Simulation summary

SrGdAl3O7 in Cmm2; r²SCAN shifted to the HSE06 gap; RI at 589 nm (along a) 1.74; index of refraction for b-polarized light (589 nm) 1.72; refractive index along the c axis at 589 nm 1.72
BeP2 in P41212; r²SCAN shifted to the HSE06 gap; refractive index at 589 nm (E ⊥ c) 3.12; refractive index along the c axis at 589 nm 3.03
hexagonal perovskite BaLa4Ti4O15; r²SCAN shifted to the HSE06 gap; refractive index at 589 nm (E ⊥ c) 2.35; refractive index along the c axis at 589 nm 2.26
YH2Cl in R-3m; r²SCAN+rVV10 shifted to the HSE06 gap; refractive index at 589 nm (E ⊥ c) 2.42; refractive index along the c axis at 589 nm 2.11
Pb3SnBr6Cl2 in C2/m; r²SCAN shifted to the HSE06 gap + spin-orbit coupling; index of refraction at 589 nm along a principal axis tilted 40° from a 2.35; index of refraction for b-polarized light (589 nm) 2.52; index of refraction at 589 nm for light polarized 36° from the c-axis 2.52
Na2Cu3O4 in C2/m; r²SCAN shifted to the HSE06 gap; refractive index at 589 nm nearly normal to the bc plane 2.05; index of refraction for b-polarized light (589 nm) 2.25; index of refraction at 589 nm for light polarized 5° from the c-axis 2.62
BaCeV2O8 in P-3m1; r²SCAN shifted to the HSE06 gap; refractive index at 589 nm (E ⊥ c) 1.97; refractive index along the c axis at 589 nm 2.05
Ba2IClF2 in P4mm; r²SCAN shifted to the HSE06 gap + spin-orbit coupling; refractive index at 589 nm (E ⊥ c) 1.82; refractive index along the c axis at 589 nm 1.80
Na2AgPbCl8 in P-1; r²SCAN+rVV10 shifted to the HSE06 gap; index of refraction at 589 nm for light polarized 41° from the c-axis 1.84; 589 nm refractive index along an indicatrix axis inclined at 29° to b 1.95; index of refraction at 589 nm for light polarized 49° from the c-axis 2.34
S4Br2O15 in P1; r²SCAN+rVV10 shifted to the HSE06 gap; index of refraction at 589 nm along a principal axis tilted 48° from a 1.68; 589 nm refractive index along an indicatrix axis inclined at 13° to b 1.91; index of refraction at 589 nm for light polarized 34° from the c-axis 2.08
RbMnScF6 in P312; r²SCAN+U shifted to the HSE06 gap; refractive index at 589 nm (E ⊥ c) 1.43; refractive index along the c axis at 589 nm 1.41
Rb3GaO3 in C2/m; r²SCAN shifted to the HSE06 gap; index of refraction at 589 nm for light polarized 38° from the c-axis 1.70; index of refraction for b-polarized light (589 nm) 1.73; index of refraction at 589 nm along a principal axis tilted 52° from a 1.74
monazite-type LaAsO4 in P21/c; r²SCAN shifted to the HSE06 gap; index of refraction for b-polarized light (589 nm) 1.85; n(589 nm) nearly ⊥ ab 1.86; index of refraction at 589 nm along a principal axis tilted 5° from a 1.90
CaPb2(BO3)2 in C2/m; r²SCAN shifted to the HSE06 gap; index of refraction at 589 nm for light polarized 15° from the c-axis 2.03; index of refraction for b-polarized light (589 nm) 2.17; index of refraction at 589 nm along a principal axis tilted 19° from a 2.29
Ag2PbCdCl6 in R-3; r²SCAN+rVV10 shifted to the HSE06 gap; refractive index at 589 nm (E ⊥ c) 2.00; refractive index along the c axis at 589 nm 2.02
TlIn3S5 in C2/m; r²SCAN shifted to the HSE06 gap; index of refraction at 589 nm for light polarized 48° from the c-axis 2.80; index of refraction for b-polarized light (589 nm) 2.83; index of refraction at 589 nm along a principal axis tilted 16° from a 2.87
LiMnFeF6 in P321; r²SCAN+U shifted to the HSE06 gap; refractive index at 589 nm (E ⊥ c) 1.62; refractive index along the c axis at 589 nm 1.61
C13H20O2 in Cc; r²SCAN+rVV10 shifted to the HSE06 gap; index of refraction at 589 nm along a principal axis tilted 37° from a 1.59; index of refraction for b-polarized light (589 nm) 1.61; index of refraction at 589 nm for light polarized 43° from the c-axis 1.67
Tm(SO4)(OH) in P21/c; r²SCAN shifted to the HSE06 gap; index of refraction for b-polarized light (589 nm) 1.71; index of refraction at 589 nm along a principal axis tilted 61° from a 1.71; index of refraction at 589 nm for light polarized 19° from the c-axis 1.72
C14H14CdN4S2 in P21/c; r²SCAN+rVV10 shifted to the HSE06 gap; index of refraction at 589 nm along a principal axis tilted 49° from a 1.67; index of refraction at 589 nm for light polarized 37° from the c-axis 1.87; index of refraction for b-polarized light (589 nm) 1.99
FrRb2Au3Sb2 in R-3m; r²SCAN+rVV10 shifted to the HSE06 gap; refractive index at 589 nm (E ⊥ c) 4.02; refractive index along the c axis at 589 nm 4.05
Rb2MnHCl6 in I4/mmm; r²SCAN+U+rVV10 shifted to the HSE06 gap; refractive index at 589 nm (E ⊥ c) 2.02; refractive index along the c axis at 589 nm 1.84
Gd2BiAuO6 in P-1; r²SCAN shifted to the HSE06 gap; index of refraction at 589 nm along a principal axis tilted 36° from a 2.27; index of refraction at 589 nm for light polarized 40° from the c-axis 2.50; 589 nm refractive index along an indicatrix axis inclined at 32° to b 2.92
K2La2O(BO3)2 in P21/c; r²SCAN shifted to the HSE06 gap; index of refraction at 589 nm for light polarized 52° from the c-axis 1.78; index of refraction for b-polarized light (589 nm) 1.79; index of refraction at 589 nm along a principal axis tilted 24° from a 1.80